PET-OMAD-S (machine-learned potential) predicts that Na3As in P63/mmc has a shear modulus (Hill average) of 13.92 GPa, a Young's modulus (Hill average) of 34.62 GPa, an elastic constant C11 of 45.89 GPa, an elastic constant C12 of 17.49 GPa, an elastic constant C13 of 5.91 GPa and an elastic constant C33 of 52.44 GPa.

r2SCAN gives EuAuSn in Imm2 a plasma frequency of 1.52 eV, a rms Fermi velocity of 2.12 ×10⁵ m/s, a resistivity times mean free path of 51.6 ×10⁻¹⁶ Ω m², a lowest plasma frequency of 0.90 eV, a highest plasma frequency of 1.76 eV and a resistivity times mean free path along best axis of 37.7 ×10⁻¹⁶ Ω m².

r2SCAN predicts that AgReF$_{6}$ in R$\bar{3}$ has a site moments (Re) of 0.91 μB.

In experiments on Ce2S3 (phase not stated), the band gap is 2.0 eV. HSE06 predicts that alpha-Ce$_{2}$S$_{3}$ has a computed band gap of 1.37 eV.